DFT results

Calculations on BiO(PO4) [P212121] with r2SCAN yield a volume of 14.7 Å³ per atom.
With r2SCAN, we obtain for Pb6Se3S2 [C2/m] a volume of 29.5 Å³ per atom.
Calculations on GaSe on HfNBr with r²SCAN+rVV10 with HSE06 band edges (remark: this method failed a lab check: barrier for holes) yield a hole barrier from the lower sheet into the upper of -0.660 eV.
Calculations on LaPd2BiAs [P4/nmm] with r2SCAN yield a mean interband ε2 from 800 to 2500 nm of 33.
With r2SCAN, we obtain for K2Pt(CO3)2 [C2/m] an energy above hull of 22 meV/atom, a cohesive energy of 5.12 eV/atom, a density of 4.17 g/cm³ and a formation energy with spin-orbit coupling of -1.514 eV/atom.
Calculations on MgNiIn [F-43m] with r2SCAN yield a shear modulus of 27 GPa and a Young's modulus of 72 GPa.
With HSE06, we obtain for PbF4 [Fdd2] (at the lattice parameters of ZrF4) a computed band gap of 3.65 eV.
With r²SCAN and r²SCAN+rVV10, we obtain for MgGaAlTeSe3 [P1] (remark: signs depend on the cell's orientation) a Pockels coefficient (r31) of 0.69 pm/V, a Pockels coefficient (r32) of -0.66 pm/V, a Pockels coefficient (r43) of -0.61 pm/V, a Pockels coefficient (r42) of 0.44 pm/V, a Pockels coefficient (r33) of 0.41 pm/V and a Pockels coefficient (r13) of -0.40 pm/V.
With r²SCAN with HSE06 band edges, we obtain for O vacancy in BaGeTeO6 [P312] (remark: further charges may be stable) an emission width at 300 K (electron capture at charge +1) of 0.74 eV.
Calculations on conduction electrons in kieserite (MgSO4·H2O) with r²SCAN with spin–orbit coupling yield a Seebeck coefficient at 300 K (doping 1e+18 per cm³) of -406 μV/K, a Seebeck coefficient at 300 K (doping 1e+19 per cm³) of -215 μV/K and a Seebeck coefficient at 300 K (doping 1e+20 per cm³) of -70 μV/K.
Calculations on RbScHf3N5 [R3m] with r2SCAN yield a share of the equilibrium shape on its main form of face of 59 %, an elongation of the equilibrium shape of 1 and a sphericity of the equilibrium shape of 0.67.
With revTPSS, we obtain for CsRb2Na3Sb2 [R-3m] a formation energy of -0.40 eV per atom.
With PBEsol, we obtain for the (100) surface of BaCoRhGe2 [I-4m2] (4.1 Å film) a density of states within about 0.2 eV of the Fermi level of 0.698 states/eV per atom.
With r2SCAN, we obtain for CaAg2SnSe4 [Imma] a mean interband ε2 from 800 to 2500 nm of 6.3.
Calculations on P4/mbm KAlF4(001) on P63mc ZnO(10-10) with r²SCAN+rVV10 yield a work of separation of 0.414 J/m², a shortest distance across of 2.52 Å and an interface dipole of -1.43 eV.
Calculations on RbMnO4 [Pnma] with r2SCAN yield a mean on site force constant (Rb) of 31 N/m, a mean on site force constant (Mn) of 1142 N/m and a mean on site force constant (O) of 286 N/m.